Computed values

Task: estimate the r2SCAN result for RhInSrO4 (Pnma).
Answer: total spin moment per formula unit 0.00 μB

Task: estimate the HSE06 result for MnCa2F6 (P-3m1).
Answer: total spin moment per formula unit 0.00 μB

Task: estimate the PBE+D3 result for CuGd2O4 (I4/mmm) (remark: in its own antiferromagnetic order).
Answer: total spin moment per formula unit 0.00 μB

Task: estimate the r2SCAN result for V3O7 (I4/mmm) (remark: the magnetic order is undecided).
Answer: total spin moment per formula unit 0.99 μB

Task: estimate the r2SCAN result for Ba3Ru4O16 (P-4) (remark: the magnetic order is undecided).
Answer: total spin moment per formula unit 6.00 μB

Task: estimate the r²SCAN+U result for VNbF7 (Cmcm).
Answer: total spin moment per formula unit 0.00 μB

Task: estimate the HSE06 result for Zr2Ba3O7 (I4/mmm).
Answer: total spin moment per formula unit 0.00 μB

Task: estimate the r²SCAN+rVV10 result for Bi2CuBa7 (Cmc2_1) (remark: the magnetic order is undecided).
Answer: total spin moment per formula unit 0.78 μB

Task: estimate the r2SCAN result for Co3Ge2 (Cmcm).
Answer: total spin moment per formula unit 1.36 μB

Task: estimate the r2SCAN result for ReCs3N3 (P2_1/c).
Answer: total spin moment per formula unit 0.00 μB

Task: estimate the r2SCAN result for MgSr2H6 (P-3).
Answer: total spin moment per formula unit 0.00 μB

Task: estimate the PBE+U result for CoNaF4 (Pbcn).
Answer: total spin moment per formula unit 0.00 μB

Q: What does PBEsol give for Mn4NbHf (P6_3mc) (remark: the magnetic order is undecided)?
A: The total spin moment per formula unit is 1.37 μB.

Task: estimate the r²SCAN+rVV10 result for TlAgO2 (R-3m).
Answer: total spin moment per formula unit 0.00 μB

Q: What does PBEsol give for Co5Rh2 (R-3m) (remark: another spin order may be lower)?
A: The total spin moment per formula unit is 9.47 μB.

Task: estimate the r2SCAN result for VTe5 (Cmcm) (remark: other calculations of this phase find no net moment).
Answer: total spin moment per formula unit 1.02 μB

Q: What does r²SCAN+rVV10 give for AlMn3 (Fm-3m) (remark: not the ground state)?
A: The total spin moment per formula unit is 10.59 μB.

Task: estimate the r²SCAN+rVV10 result for sulvanite-type TaCu3S4.
Answer: total spin moment per formula unit 0.00 μB

Task: estimate the r2SCAN result for In2PtNa (Cmcm).
Answer: total spin moment per formula unit 0.00 μB

Task: estimate the HISS result for Sn2ZnCoO6 (R3) (remark: another spin order may be lower).
Answer: total spin moment per formula unit 3.0 μB

Q: What does r2SCAN give for InMnSi (P4/nmm)?
A: The total spin moment per formula unit is 0.00 μB.

Task: estimate the PBEsol result for ReWSe2Te2 (P3m1) (remark: another spin order may be lower).
Answer: total spin moment per formula unit 0.58 μB

Task: estimate the PBEsol result for B1 YSb.
Answer: total spin moment per formula unit 0.00 μB

Task: estimate the PBE result for MnNaF3 (Pm-3m).
Answer: total spin moment per formula unit 0.00 μB

Q: What does PBE give for GaMg3 (Pm-3m)?
A: The total spin moment per formula unit is 0.00 μB.

Q: What does r2SCAN give for NiCN2 (P-6m2)?
A: The total spin moment per formula unit is 0.00 μB.

Task: estimate the r2SCAN result for Al4CdO7 (C2/c).
Answer: total spin moment per formula unit 0.00 μB

Q: What does PBEsol give for Mn2FeCo5Ni12 (Pm) (remark: another spin order may be lower)?
A: The total spin moment per formula unit is 24.62 μB.

Task: estimate the r²SCAN+rVV10 result for La7Te8 (Fm-3m).
Answer: total spin moment per formula unit 0.00 μB

Q: What does r2SCAN give for ZnEu (Pm-3m)?
A: The total spin moment per formula unit is 0.00 μB.

Task: estimate the r²SCAN+U result for ZnFe2O4 (P4122).
Answer: total spin moment per formula unit 0.00 μB

Task: estimate the r²SCAN+rVV10 result for MgPNS2 (Pna2_1).
Answer: total spin moment per formula unit 0.00 μB